Calculated properties

With r2SCAN+rVV10, we obtain for Ag₂Sn₂Te₃ (space group P2₁/c) a C46 of -3.9 GPa.
Calculations on Ti5Pt4Ga (space group P4/mmm) with r²SCAN yield a C11 of 362 GPa, a C12 of 60.9 GPa, a C13 of 128 GPa, a C33 of 301 GPa, a C44 of 112 GPa and a C66 of 51.2 GPa.
Calculations on Ba on the Mg site (Ba_Mg) in Ba₂Mg₃F₁₀ (space group C2/m) (site 4i at 0.43 0 0.55) with HSE06 yield a charge-state transition level (0/+) referenced to the VBM of 1.29 eV and a charge-state transition level (0/+) under the CBM of 8.20 eV.
Calculations on SrY2PtO5 (space group P4/mbm) with r²SCAN yield a C11 of 216 GPa, a C12 of 118 GPa, a C13 of 92.5 GPa, a C33 of 287 GPa, a C44 of 25.3 GPa and a C66 of 84.6 GPa.